Computed values

hexagonal AlTi6SiC4 (space group P-6m2); r²SCAN+D3(BJ)-ATM; unit cell volume 146.6 Å³; number of atoms in the cell 12; volume per atom 12.21 Å³
hexagonal CdSiN2 (space group P-6m2); rev-vdW-DF2; unit cell volume (Z = 1) 59.04 Å³; volume per atom 14.76 Å³
monoclinic Ti4Sm2BaO12 (space group Pm); HSE06+D3; unit cell volume (Z = 9) 2014 Å³
Heusler Pd2LiGe; GGA-PBE; unit cell volume 224.6 Å³; number of atoms in the cell 16; volume per atom 14.04 Å³
InAl3N2As2 (space group Cm); HSE; unit cell volume 267.2 Å³; number of formula units Z 2; volume per atom 16.70 Å³
rhombohedral InBP2 (space group R3m); DFT-LDA; unit cell volume (hexagonal axes) 210.7 Å³; number of atoms in the cell 12; volume per atom 17.55 Å³
triclinic NH4Mo3S6·NH3 (space group P-1); r²SCAN+rVV10; unit cell volume 489.2 Å³; number of atoms in the cell 36
hexagonal NbNaB4 (space group P6/mmm); GGA-PBE; unit cell volume (Z = 1) 62.46 Å³
rhombohedral GaRhCaBa (space group R3m); r²SCAN+rVV10; unit cell volume (hexagonal axes) 384.0 Å³; number of formula units Z 3
double perovskite Ba2MnMoO6 (space group Fm-3m); PET-OMat-S (machine-learned potential); unit cell volume (40 atoms) 569.5 Å³
monoclinic AlIn4P2As3 (space group Cm); DFT-LDA; unit cell volume 506.8 Å³; number of formula units Z 2
CdP2Se3 (space group P3); r²SCANh; unit cell volume 717.4 Å³; number of formula units Z 4
CuBe2WN3 (space group R3m); r²SCAN; unit cell volume (hexagonal axes) 188.8 Å³; number of atoms in the cell 21
LaOs2Ge2 (space group I4/mmm); r²SCAN+rVV10; unit cell volume 186.7 Å³; number of atoms in the cell 10; volume per atom 18.67 Å³
tetragonal Cu3Zr4 (space group I4/mmm); r²SCAN; unit cell volume 254.9 Å³; number of atoms in the cell 14
rhombohedral Al3Sr2Ge (space group R-3m); r²SCAN; unit cell volume (hexagonal axes, 18 atoms) 412.6 Å³
cubic potassium fluoride (KF) (space group Fm-3m); r²SCAN; unit cell volume (Z = 4) 150.4 Å³
tetragonal Zn2CdS3 (space group I-4m2); PET-OMat-S (machine-learned potential); unit cell volume 264.6 Å³; number of atoms in the cell 12
monoclinic Hg3STe2 (space group Cc); Stillinger-Weber (force field); unit cell volume 732.9 Å³; number of formula units Z 4
orthorhombic CoMo2Ti (space group Imm2); HSE; unit cell volume (8 atoms) 117.2 Å³; volume per atom 14.64 Å³
rhombohedral IrCaF6 (space group R-3); r²SCAN; unit cell volume (hexagonal axes, 24 atoms) 358.8 Å³
monoclinic Li3WP2O8 (space group C2/m); r²SCAN+U; unit cell volume (28 atoms) 283.1 Å³
rhombohedral ZrIn3Bi3Te8 (space group R-3m); PET-OMAD-S (machine-learned potential); unit cell volume (hexagonal axes, 45 atoms) 1487 Å³
orthorhombic PtBaAs2 (space group Cmcm); r²SCAN; unit cell volume 376.0 Å³; number of atoms in the cell 16